## amorphous O66.67Ti33.33, sulfur on the oxygen site, mean over sites
HSE06 results
remark: this method failed its lab check; a learned potential made the glass
U_eff = E(q+1) + E(q−1) − 2E(q) at q = +1: -1.43 eV
U_eff = E(q+1) + E(q−1) − 2E(q) at q = 0: 1.74 eV